DFT results

formula & symmetry & method & result \\
\hline
LaCuN & P4/nmm & PET-MAD-S 1.6 (machine-learned potential) & volume of the unit cell 101.1 Å³; number of atoms in the cell 6; volume per atom 16.85 Å³ \\
Cu3PSe2S2 & #5 & r2SCAN & volume of the conventional unit cell (16 atoms) 299.5 Å³ \\
TaNbB2 & #38 & PBEsol & conventional cell volume (8 atoms) 89.28 Å³ \\
Ti4IrPt & #123 & PBEsol & unit cell volume (Z = 1) 91.18 Å³ \\
HfGe & #71 & vdW-DF3-opt1 & unit cell volume 149.3 Å³; number of atoms in the cell 8; volume per atom 18.67 Å³ \\
Mg4PdAu2 & R-3m & r2SCAN & volume of the conventional unit cell (hexagonal axes) 390.3 Å³; number of formula units Z 3 \\
PbTiN2 & #129 & PBEsol & conventional cell volume (8 atoms) 112.6 Å³; volume per atom 14.07 Å³ \\
CuFe2Au2F14 & #2 & r2SCAN+rVV10 & unit cell volume (19 atoms) 288.8 Å³; volume per atom 15.20 Å³ \\
NaC4 & #164 & r2SCAN+rVV10 & volume of the unit cell 164.7 Å³; number of formula units Z 2 \\
PrCoAl4 & #51 & r2SCAN & unit cell volume (12 atoms) 212.8 Å³ \\
α-LiFeO2-type lithium indate & - & r2SCAN & unit cell volume (16 atoms) 174.3 Å³ \\
HgF2 & Fm-3m & r2SCAN & unit cell volume 170.8 Å³; number of formula units Z 4 \\
Cd3Ni2F12 & #146 & r2SCAN+U & volume of the unit cell (hexagonal axes) 679.8 Å³; number of formula units Z 3; volume per atom 13.33 Å³ \\
Rb3U2O7 & #63 & r2SCAN+U & cell volume V 857.8 Å³; number of formula units Z 4 \\
K2SCl6 & Fm-3m & HSE06 & conventional cell volume 957.7 Å³; number of formula units Z 4 \\
La4RhCu3 & #25 & HSE06 & conventional cell volume 202.3 Å³; number of atoms in the cell 8 \\
W2RuIr & Pmma & r2SCAN & cell volume V (8 atoms) 118.5 Å³; volume per atom 14.81 Å³ \\
PtAl3 & #194 & MS-B86bl & cell volume (8 atoms) 127.8 Å³; volume per atom 15.97 Å³ \\
CuCd3Cl8 & #12 & r2SCAN+rVV10 & unit cell volume (24 atoms) 568.1 Å³ \\
V7AgO12 & #12 & PBE+U & volume of the unit cell 430.0 Å³; number of formula units Z 2 \\
Sb2(AsO4)(PO4) & #11 & r2SCAN & unit-cell volume (Z = 2) 352.3 Å³ \\
SrMg6Al2 & P4/mmm & vdW-DF-cx & cell volume V (9 atoms) 220.2 Å³ \\
BaCdOSe & #63 & PET-OMat-S (machine-learned potential) & volume of the unit cell 385.8 Å³; number of formula units Z 4 \\
Mg2Pd2Sn & #71 & PET-OMat-S (machine-learned potential) & cell volume 191.6 Å³; number of atoms in the cell 10; volume per atom 19.16 Å³ \\
CsRbIn2Cl6 & F-43m & r2SCAN & unit-cell volume 1319 Å³; number of atoms in the cell 40 \\
Ge2SbPTe5 & #156 & LDA & cell volume V (9 atoms) 235.9 Å³; volume per atom 26.21 Å³ \\
spinel mercury chromium selenide & - & RPBE & unit-cell volume 1340 Å³; number of formula units Z 8 \\
Tl3PaI2Br6 & #12 & r2SCAN+rVV10 & cell volume V (24 atoms) 953.8 Å³ \\
CuBe2P2N5 & #20 & r2SCAN & unit cell volume 339.6 Å³; number of atoms in the cell 40 \\
CrSnAs2 & #24 & HSE06+D3 & conventional cell volume 379.7 Å³; number of atoms in the cell 16 \\
CaNd2FeO6 & #148 & MACE-MPA-0 (machine-learned potential) & volume of the unit cell (hexagonal axes, 30 atoms) 401.1 Å³; volume per atom 13.37 Å³ \\
CdI2-type iron dibromide & - & rev-vdW-DF2 & unit cell volume (3 atoms) 72.64 Å³ \\